DFT results

Calculations on ZnInF5 [C2/c] with r2SCAN meta-GGA yield a m_h at 6° to the (100) plane normal of 1.2 mₑ, an effective mass of holes in the b direction of 5.1 mₑ and an effective mass of holes at 6° to the c-axis of 17 mₑ.
Calculations on CsCoNpS3 [Cmcm] with r2SCAN+rVV10 yield an effective hole mass along the crystallographic c axis of 1.0 mₑ and a m_h* along a of 4.2 mₑ.
With r2SCAN meta-GGA, we obtain for LaAlO3 [I4/mcm] a hole eff. mass (ab plane) of 1.6 mₑ and an effective hole mass along the crystallographic c axis of 2.1 mₑ.
With r2SCAN+rVV10, we obtain for C18H20Ag2N8 [P-1] a m_h* along a of 2.1 mₑ and a hole effective mass at 28° from the normal to the ac plane of 36 mₑ.